First-principles data

1. CoFI₄Y in P4̄2c: r²SCAN+U enthalpy of formation -1.57 eV per atom